Tl2Cu2HfTe4 [Ibam] | r2SCAN+rVV10 | conventional cell volume: 1054 Å³ | number of atoms in the cell: 36